We ran DFT (r2SCAN) on Cu1 Ge2 Sr1 Zn1 in I-4m2 and found that its L* (CIELAB colour) is 73, its redness (a*) is 1, its color parameter b* is -5 and its C* value in CIELAB color space is 5.

We ran r2SCAN+rVV10 on Cd1 Cs1 Gd1 S3 in Cmcm and found that its V/N is 28.6 Å3/atom.

When a N substitutional on S (N_{S}) in S3 Sb1 Y1 in P21/m (site 2e at 0.46 0.25 0.33) is calculated with r2SCAN+rVV10 with HSE06 band edges, the number of singly occupied orbitals in the +2 charge state is 1, the number of singly occupied orbitals in the +1 charge state is 0.00 and the number of singly occupied orbitals in the -1 charge state is 0.00.

We ran DFT (r2SCAN) on Mn4 Ta5 Ti1 in P4/mmm and found that its calculated fundamental gap including spin–orbit effects is 0.00 eV.

When Cr2 Mo1 N1 Pt1 in P4/mmm is calculated with DFT (r2SCAN), the elastic stiffness constant C11 is 389 GPa, the elastic stiffness constant C12 is 116 GPa, the elastic stiffness constant C13 is 123 GPa, the elastic stiffness constant C33 is 473 GPa, the elastic stiffness constant C44 is 89.1 GPa and the elastic stiffness constant C66 is 115 GPa.

When NiAsO3 in P-31m (temperature: 300) is calculated with Boltzmann equation in r2SCAN+U (remark: without scattering by spins), the κl,avg at room temperature from r²SCAN+U is 19.1 W/m·K, the lattice thermal conductivity along the least conductive direction at room temperature (BTE, r2SCAN+U) is 14.75 W/m·K and the lattice thermal conductivity anisotropy κ_max/κ_min at room temperature (r2SCAN+U, BTE) is 1.44.

We ran DFT (r2SCAN) on O4 Sr1 Y2 (001) in Cmcm (outermost layer SrO, subsurface O, from the bulk band edges) and found that its surface electron affinity χ is 1.04 eV.

We ran hybrid DFT (HSE06) on Mg2YAg in F-43m and found that its c44 is 37.47 GPa, its Poisson's ratio from the Hill-averaged bulk and shear moduli is 0.290, its speed of sound (longitudinal, polycrystalline) is 4.335 km/s, its transverse sound velocity vt of the polycrystalline aggregate is 2.357 km/s and its Debye temperature ΘD from the average sound velocity is 277.2 K.

We ran DFT (r2SCAN) on Ag1 Ca1 Ga1 Sr1 in F-43m and found that its reflectance trough wavelength is 630 nm and its reflectance at the dip is 42 %.

We ran r2SCAN+rVV10 on C3H3O2N4I in P-1 and found that its elastic stiffness constant C24 is 0.4 GPa, its elastic stiffness constant C25 is 2.2 GPa, its elastic stiffness constant C26 is 4.5 GPa, its elastic stiffness constant C34 is -1.1 GPa, its elastic stiffness constant C35 is 3.5 GPa and its elastic stiffness constant C36 is -1.5 GPa.

We ran DFT (PBEsol) on Al3 Cu1 Fe2 (110) in P4/mmm (4.1 Å film) and found that its total magnetic moment per atom is 0.68 μB/atom.

When Cu2 O6 Sr3 in R-3c is calculated with a learned potential, on a structure that the potential relaxed and DFT didn't, the volume after relaxation with a machine-learning interatomic potential instead of DFT is 12.73 Å3/atom, the E_f (MLIP energy and geometry, not DFT-relaxed) is -1.925 eV atom⁻¹ and the ML-potential decomposition energy (negative if stable, structure relaxed by the potential and not by DFT) is 131 meV/atom.

We ran r2SCAN+rVV10 with HSE06 band edges on SnO2(100) [P42/mnm] covered by SnSe2(0001) [P-3m1] and found that its barrier height for holes going from SnSe2 to SnO2 is 2.46 eV and its barrier height for electrons going from SnO2 to SnSe2 is 0.880 eV.

When Fm-3m BaO(100) on Fm-3m LaP(100) is calculated with r2SCAN+rVV10, the work of interfacial separation is 0.619 J m-2, the smallest cross-interface atomic separation is 2.33 Å and the interfacial dipole is -2.22 eV.

We ran r2SCAN shifted to the HSE06 gap on Bi2 Ru3 Zr2 in R3m and found that its refractive index extrapolated to infinite wavelength is 5.04, its optical permittivity ε_opt is 25.4, its n at 589 nm is 4.18, its birefringence in the long-wavelength limit is 0.110, its double refraction for 589 nm light is 0.321 and its direct optical absorption onset E_onset at 1 μm⁻¹ is 0.73 eV.

When Bi1 In1 Te2 in R-3m is calculated with self-consistent phonons (a learned potential corrected by r2SCAN+rVV10, on DFT's structure as the potential relaxed it when warm), the SCPH phonon free energy at room temperature using a machine-learned potential corrected to r2SCAN is -84.4 meV/atom and the SCPH anharmonicity parameter σ at room temperature with an interatomic potential corrected to the r2SCAN+rVV10 level is 0.333.

We ran r2SCAN+rVV10 on Ba2CaInTe5 in Cmc21 and found that its Ba 5d PDOS at EF (states/eV/Ba atom) is 0.10, its Ca 3d PDOS at EF (states/eV/Ca atom) is 0.10, its In 5s PDOS at EF (states/eV/In atom) is 0.008, its In 5p PDOS at EF (states/eV/In atom) is 0.061, its Te 5s PDOS at EF (states/eV/Te atom) is 0.006 and its Te 5p PDOS at EF (states/eV/Te atom) is 0.85.

When Ba2 H2 O1 in Ibam is calculated with r2SCAN+rVV10, the c-axis hole effective mass is 1.4 mₑ, the a-axis hole effective mass is 11 mₑ and the b-axis hole effective mass is 15 mₑ.

When a Ga–La defect pair (Ga_{Hf}–La_{Hf}) in Hf1 O4 Zr1 in Pc (an ordered alloy) is calculated with hybrid DFT (HSE06), the E_bind (Ga_{Hf}^{-1} + La_{Hf}^{-1} ⇌ (Ga_{Hf}-La_{Hf})^{-2}, isolated defects minus complex) is 0.11 eV.

We ran DFT (r2SCAN) on Co2 Mn1 in Cmcm and found that its magnetisation μ0M is 2.33 T and its spin polarisation P(EF) is -34 %.

When SmAlGe in I41md is calculated with DFT (r2SCAN), the elastic stiffness constant C11 is 137 GPa, the elastic stiffness constant C12 is 49.3 GPa, the elastic stiffness constant C13 is 54.1 GPa, the elastic stiffness constant C33 is 188 GPa, the elastic stiffness constant C44 is 61.7 GPa and the elastic stiffness constant C66 is 71.5 GPa.

When a sheet of Nb2 O11 W2 in R-3m (1 layer) is calculated with r2SCAN+D3(BJ), the calculated smallest valence-to-conduction band gap at the same k-point is 2.859 eV.

We ran DFT-LDA on Al1 La1 S1 Se1 in Pm (+1.6% biaxial strain in the (001) plane) and found that its lowest zone-center optical phonon frequency (negative if imaginary) is 114.6 1/cm.

When C3 Cr2 Ga3 Mn4 in C2/c is calculated with DFT (r2SCAN), the calculated energy band gap is 0.00 eV.

When TaNbReS6 in Cm is calculated with TASK, the DOS near EF (about ±0.2 eV) is 0.195 states/eV per atom.

We ran PET-OMAD-S (machine-learned potential) on SrCP2 in R-3m and found that its lowest zone-center optical phonon frequency (negative if imaginary) is 95.40 1/cm.

We ran DFT (r2SCAN) on Ca1 O8 Te1 V2 in C2/m and found that its E above hull is 58 meV/atom, its atomization energy per atom is 5.35 eV atom⁻¹, its density is 3.72 g cm⁻³ and its DFT+SOC formation energy is -2.313 eV atom⁻¹.

We ran r2SCAN+rVV10 with HSE06 band edges on Si(110) [Fd-3m] covered by K2O(111) [Fm-3m], coincidence cell 2 and found that its barrier height for holes going from K2O to Si is -0.137 eV and its barrier height for electrons going from Si to K2O is 1.96 eV.

When P vacancy in Be2Ge2AsP3 in C2 (site 2b at 0 0.78 0.5, in the growth that favours it most) is calculated with r2SCAN with HSE06 band edges, the formation energy for EF in the middle of the band gap is 1.92 eV.

When Mn2FeTaO6 in R3 is calculated with r2SCAN+U, the rigidity modulus is 76 GPa and the modulus of elasticity is 200 GPa.

When Cr1 Nb1 O4 in I41md (at 600 K) is calculated with r2SCAN+U, the median free path ℓ of the phonons that carry heat is 12 nm, the median speed of heat-carrying phonons is 3.9 km/s and the median phonon lifetime (heat-carrying modes) is 2.2 ps.

When Cr2 In1 Te4 in Fd-3m is calculated with r2SCAN+rVV10, the quadrupole asymmetry parameter for tellurium is 0.00.